With r2SCAN with HSE06 band edges, we obtain for N at the O position in ZrO2 (space group Pca21) (at (0.13, 0.43, 0.36) on Wyckoff site 4a, growth optimized to form this defect) (remark: further charges may be stable) a formation energy (charge +3, Fermi level at VBM) of -2.88 eV, a formation energy (charge +2, Fermi level at VBM) of -1.37 eV, a formation energy (charge +1, Fermi level at VBM) of 0.41 eV, a formation energy (charge 0, Fermi level at VBM) of 2.09 eV and a formation energy (charge -1, Fermi level at VBM) of 4.29 eV.
Calculations on an interstitial H atom in CdZnTe2 (space group P3m1) (Δμ at the growth limit of lowest defect ΔH_f) with r2SCAN+rVV10 with HSE06 band edges yield a formation energy (charge +1, Fermi level at VBM) of 1.24 eV, a formation energy (charge 0, Fermi level at VBM) of 2.39 eV and a formation energy (charge -1, Fermi level at VBM) of 2.98 eV.
With r2SCAN+rVV10 with HSE06 band edges, we obtain for Al at the As position in As2Se3 (space group Pnma) (Wyckoff position 4c at (0.37, 0.25, 0.96), growth conditions giving the defect its lowest formation energy) (remark: further charges may be stable; The perfect crystal gains by a distortion that a defect or a carrier set off in another calculation, so it is probably unstable at 0 K, and these numbers are for the undistorted form) a formation energy (charge 0, Fermi level at VBM) of 0.48 eV and a formation energy (charge -2, Fermi level at VBM) of 2.76 eV.
Calculations on Mg at the Ga position in GaAl7N8 (space group Cm) (Δμ at the growth limit of lowest defect ΔH_f) with r2SCAN with HSE06 band edges (remark: further charges may be stable) yield a formation energy (charge 0, Fermi level at VBM) of 2.08 eV and a formation energy (charge -1, Fermi level at VBM) of 3.12 eV.
Calculations on Br on Se's site in Ag3AuSe2 (space group I4132) (in the growth that favours it most) with r2SCAN with HSE06 band edges yield a formation energy (charge +1, Fermi level at VBM) of 0.46 eV and a formation energy (charge 0, Fermi level at VBM) of 1.34 eV.
Calculations on Cu vacancy in AgCuHgSiSe4 (space group I-4) (in the growth that favours it most) with r2SCAN with HSE06 band edges yield a formation energy (charge 0, Fermi level at VBM) of 0.71 eV and a formation energy (charge -1, Fermi level at VBM) of 0.75 eV.
With r2SCAN with HSE06 band edges, we obtain for interstitial Na in HfSiO4 (space group I41/amd) (in the growth that favours it most) a formation energy (charge +1, Fermi level at VBM) of -1.32 eV and a formation energy (charge 0, Fermi level at VBM) of 5.00 eV.
With r2SCAN with HSE06 band edges, we obtain for F on S's site in CuBS2 (space group I-42d) (in the growth that favours it most) a formation energy (charge +1, Fermi level at VBM) of 0.70 eV, a formation energy (charge 0, Fermi level at VBM) of 2.44 eV and a formation energy (charge -1, Fermi level at VBM) of 4.62 eV.
Calculations on Se at the As position in RhSbAs (space group P21/c) (Δμ at the growth limit of lowest defect ΔH_f) with r2SCAN with HSE06 band edges (remark: further charges may be stable) yield a formation energy (charge +1, Fermi level at VBM) of -0.07 eV and a formation energy (charge 0, Fermi level at VBM) of 0.51 eV.
Calculations on N at the S position in Sr2ScGaS5 (space group Cmc21) (at (0, 0.05, 0.64) on Wyckoff site 4a, growth optimized to form this defect) with r2SCAN with HSE06 band edges yield a formation energy (charge +1, Fermi level at VBM) of 2.91 eV, a formation energy (charge 0, Fermi level at VBM) of 2.73 eV and a formation energy (charge -1, Fermi level at VBM) of 3.64 eV.
With r2SCAN+rVV10 with HSE06 band edges, we obtain for F at the Te position in Ga2GeTe (space group I-42d) (Δμ at the growth limit of lowest defect ΔH_f) a formation energy (charge +1, Fermi level at VBM) of 1.62 eV, a formation energy (charge 0, Fermi level at VBM) of 2.33 eV and a formation energy (charge -1, Fermi level at VBM) of 2.57 eV.
With r2SCAN+rVV10 with HSE06 band edges, we obtain for Ni at the In position in AgIn3P2Te2 (space group P-4m2) (Wyckoff position 1d (0, 0, 0.5), growth conditions most favorable for the defect) (remark: further charges may be stable) a formation energy (charge -2, Fermi level at VBM) of 2.86 eV and a formation energy (charge -3, Fermi level at VBM) of 4.16 eV.
Calculations on Cd on the Mg site in Mg2Cd3Se5 (space group I-4m2) (Δμ at the growth limit of lowest defect ΔH_f) with r2SCAN+rVV10 with HSE06 band edges yield a formation energy (charge +2, Fermi level at VBM) of 0.76 eV and a formation energy (charge 0, Fermi level at VBM) of -0.01 eV.
With r2SCAN with HSE06 band edges, we obtain for an O monovacancy in YZnPO (space group R-3m) (Δμ at the growth limit of lowest defect ΔH_f) (remark: further charges may be stable) a formation energy (charge +2, Fermi level at VBM) of 0.66 eV, a formation energy (charge +1, Fermi level at VBM) of 0.99 eV and a formation energy (charge 0, Fermi level at VBM) of 1.95 eV.
With r2SCAN with HSE06 band edges, we obtain for a Ge monovacancy in Zn2GeSiP4 (space group I-4) (Δμ at the growth limit of lowest defect ΔH_f) (remark: further charges may be stable) a formation energy (charge -4, Fermi level at VBM) of 9.42 eV.
With r2SCAN with HSE06 band edges, we obtain for Se at the Sb position in IrSb2 (space group P21/c) (Wyckoff site 4e at 0.16, 0.64, 0.32, growth conditions giving the lowest defect formation energy) (remark: further charges may be stable) a formation energy (charge +1, Fermi level at VBM) of 0.16 eV, a formation energy (charge 0, Fermi level at VBM) of 0.85 eV and a formation energy (charge -1, Fermi level at VBM) of 1.35 eV.
With r2SCAN with HSE06 band edges, we obtain for a Cu monovacancy in CuNb13O33 (space group C2/m) (Δμ at the growth limit of lowest defect ΔH_f) (remark: further charges may be stable; By its imaginary polar vibration the perfect crystal would distort at 0 K, and these numbers are for the undistorted form) a formation energy (charge -1, Fermi level at VBM) of 1.26 eV.
With r2SCAN with HSE06 band edges, we obtain for an interstitial H atom in Pb4ZrTi3O12 (space group I4mm) (Δμ at the growth limit of lowest defect ΔH_f) a formation energy (charge +1, Fermi level at VBM) of -0.85 eV and a formation energy (charge -1, Fermi level at VBM) of 4.90 eV.
With r2SCAN+rVV10 with HSE06 band edges, we obtain for Ge at the As position in SrAs (space group P-62m) (Wyckoff position 4h (1/3, 2/3, 0.21), at the chemical potential limit that most favours the defect) a formation energy (charge +1, Fermi level at VBM) of 1.23 eV and a formation energy (charge -1, Fermi level at VBM) of 2.15 eV.
With r2SCAN with HSE06 band edges, we obtain for a Mg monovacancy in Mg2GaSbN4 (space group Pmn21) (μ_i fixed by the host's decomposition phases) (remark: further charges may be stable) a formation energy (charge +2, Fermi level at VBM) of 2.91 eV, a formation energy (charge +1, Fermi level at VBM) of 4.50 eV, a formation energy (charge 0, Fermi level at VBM) of 5.70 eV, a formation energy (charge -1, Fermi level at VBM) of 6.85 eV and a formation energy (charge -2, Fermi level at VBM) of 8.77 eV.
With r2SCAN with HSE06 band edges, we obtain for Zr on the Ba site in BaZrO3 (space group R-3c) (Δμ at the growth limit of lowest defect ΔH_f) (remark: further charges may be stable) a formation energy (charge +2, Fermi level at VBM) of -5.54 eV, a formation energy (charge +1, Fermi level at VBM) of -1.82 eV and a formation energy (charge -2, Fermi level at VBM) of 12.77 eV.
With r2SCAN with HSE06 band edges, we obtain for F at the S position in KCu4AsS4 (space group P21) (at (0.34, 0.44, 0.95) on Wyckoff site 2a, growth optimized to form this defect) a formation energy (charge +1, Fermi level at VBM) of 0.76 eV and a formation energy (charge -1, Fermi level at VBM) of 2.88 eV.
Calculations on a vanadium monovacancy in CaBi6V4O20 (space group P-1) (Wyckoff 2i, x = 0.06, y = 0.27, z = 0.76, growth conditions giving the defect its lowest formation energy) with r2SCAN with HSE06 band edges yield a formation energy (charge +2, Fermi level at VBM) of 1.46 eV, a formation energy (charge 0, Fermi level at VBM) of 4.73 eV, a formation energy (charge -1, Fermi level at VBM) of 6.24 eV, a formation energy (charge -2, Fermi level at VBM) of 8.04 eV and a formation energy (charge -3, Fermi level at VBM) of 9.94 eV.
Calculations on I at the Te position in alpha-GaGeTe (Δμ at the growth limit of lowest defect ΔH_f) with r2SCAN+rVV10 with HSE06 band edges yield a formation energy (charge +1, Fermi level at VBM) of 0.84 eV, a formation energy (charge 0, Fermi level at VBM) of 1.70 eV and a formation energy (charge -1, Fermi level at VBM) of 2.30 eV.
With r2SCAN with HSE06 band edges, we obtain for a Si monovacancy in Zn2Si2SbAs3 (space group C2) (Δμ at the growth limit of lowest defect ΔH_f) (remark: further charges may be stable) a formation energy (charge +2, Fermi level at VBM) of 1.46 eV, a formation energy (charge +1, Fermi level at VBM) of 1.46 eV, a formation energy (charge 0, Fermi level at VBM) of 1.73 eV, a formation energy (charge -1, Fermi level at VBM) of 2.77 eV, a formation energy (charge -2, Fermi level at VBM) of 3.60 eV and a formation energy (charge -3, Fermi level at VBM) of 4.83 eV.
With r2SCAN with HSE06 band edges, we obtain for Ni at the Co position in CaFe2O4-type CaCo2O4 (Wyckoff position 4c at (0.06, 0.25, 0.39), growth conditions giving the defect its lowest formation energy) a formation energy (charge +1, Fermi level at VBM) of -0.87 eV, a formation energy (charge 0, Fermi level at VBM) of 0.45 eV and a formation energy (charge -1, Fermi level at VBM) of 2.20 eV.
With r2SCAN+rVV10 with HSE06 band edges, we obtain for an interstitial Li atom in trigonal Mg3Bi2 (Δμ at the growth limit of lowest defect ΔH_f) a formation energy (charge +1, Fermi level at VBM) of 0.30 eV and a formation energy (charge 0, Fermi level at VBM) of 0.54 eV.
With r2SCAN with HSE06 band edges, we obtain for S on O's site in Mo2O4(P2O7) (space group Pnma) (site 4c at 0.05 0.25 0.08, in the growth that favours it most) a formation energy (charge +4, Fermi level at VBM) of -4.54 eV, a formation energy (charge +3, Fermi level at VBM) of -2.77 eV, a formation energy (charge +1, Fermi level at VBM) of 1.17 eV and a formation energy (charge 0, Fermi level at VBM) of 2.86 eV.
With r2SCAN with HSE06 band edges, we obtain for N vacancy in Y3ONS2 (space group C2/m) (in the growth that favours it most) (remark: further charges may be stable) a formation energy (charge +3, Fermi level at VBM) of -4.40 eV, a formation energy (charge +2, Fermi level at VBM) of -3.23 eV and a formation energy (charge +1, Fermi level at VBM) of -1.21 eV.
With r2SCAN with HSE06 band edges, we obtain for B at the Zr position in HfZrO4 (space group P21) (Δμ at the growth limit of lowest defect ΔH_f) a formation energy (charge +3, Fermi level at VBM) of 0.49 eV and a formation energy (charge +1, Fermi level at VBM) of 2.68 eV.
With r2SCAN+rVV10 with HSE06 band edges, we obtain for a Si monovacancy in BaGeSiS4 (space group P21/m) (Δμ at the growth limit of lowest defect ΔH_f) a formation energy (charge +2, Fermi level at VBM) of 1.18 eV, a formation energy (charge +1, Fermi level at VBM) of 1.75 eV, a formation energy (charge 0, Fermi level at VBM) of 2.40 eV, a formation energy (charge -1, Fermi level at VBM) of 4.33 eV, a formation energy (charge -2, Fermi level at VBM) of 5.94 eV and a formation energy (charge -3, Fermi level at VBM) of 8.73 eV.
Calculations on Ga on the In site in In3GaP4 (space group P-43m) (Δμ at the growth limit of lowest defect ΔH_f) with r2SCAN with HSE06 band edges yield a formation energy (charge 0, Fermi level at VBM) of 0.10 eV.